Computed values

| Crystal | Symmetry | System | Functional | Result |
|---|---|---|---|---|
| tetragonal Zn2MnO4 | P4_322, no. 95 | calculated at 600 K | r2SCAN+U | phononic part of the thermal conductivity 5.6 W/m-K; isotope-pure lattice thermal conductivity (LTC) 5.7 W/m-K; lattice thermal conductivity of a polycrystal with 100 nm grains 3.4 W/m-K; lattice component of thermal diffusivity 1.5 mm²/s; C_V/V 3.72 MJ/(m³ K); anharmonic phonon linewidth as a percentage of phonon frequency (weighted by heat capacity) 4.0 |
| rhombohedral ScI3 (scandium triiodide) | R-3, no. 148 | calculated at 600 K | r2SCAN+rVV10 | phononic part of the thermal conductivity 0.63 W/m-K; isotope-pure lattice thermal conductivity (LTC) 0.63 W/m-K; lattice thermal conductivity of a polycrystal with 100 nm grains 0.56 W/m-K; lattice component of thermal diffusivity 0.58 mm²/s; C_V/V 1.08 MJ/(m³ K); anharmonic phonon linewidth as a percentage of phonon frequency (weighted by heat capacity) 5.1 |
| cubic ordered GaAs0.25P0.75 | P-43m, no. 215 | calculated at 300 K | DFT (r2SCAN) | phononic part of the thermal conductivity 50 W/m-K; isotope-pure lattice thermal conductivity (LTC) 52 W/m-K; lattice thermal conductivity of a polycrystal with 100 nm grains 14 W/m-K; lattice component of thermal diffusivity 29 mm²/s; C_V/V 1.76 MJ/(m³ K); anharmonic phonon linewidth as a percentage of phonon frequency (weighted by heat capacity) 0.50 |
| GaAlP2 | I-42d | at 300 K | DFT (r2SCAN) | κ_L along a 46 W/m-K; LTC along the b-axis 46 W/m-K; lattice thermal conductivity along the c axis 46 W/m-K |
| tetragonal Cd4BeS5 | I-4, no. 82 | calculated at 300 K | DFT (r2SCAN) | κ_L along a 6.2 W/m-K; LTC along the b-axis 6.2 W/m-K; lattice thermal conductivity along the c axis 5.0 W/m-K |
| orthorhombic RbLaF4 | Pnma, no. 62 | calculated at 300 K | DFT (r2SCAN) | κ_L along a 2.0 W/m-K; LTC along the b-axis 2.8 W/m-K; lattice thermal conductivity along the c axis 1.4 W/m-K |
| hexagonal K2AgAuTe2 | P-6m2, no. 187 | calculated at 300 K | r2SCAN+rVV10 | κ_L along a 1.4 W/m-K; LTC along the b-axis 1.4 W/m-K; lattice thermal conductivity along the c axis 0.58 W/m-K |
| Cs2Pd3S4 | Fmmm | at 300 K | r2SCAN+rVV10 | phononic part of the thermal conductivity 3.1 W/m-K; isotope-pure lattice thermal conductivity (LTC) 3.2 W/m-K; lattice thermal conductivity of a polycrystal with 100 nm grains 2.5 W/m-K; lattice component of thermal diffusivity 2.1 mm²/s; C_V/V 1.48 MJ/(m³ K); anharmonic phonon linewidth as a percentage of phonon frequency (weighted by heat capacity) 1.1 |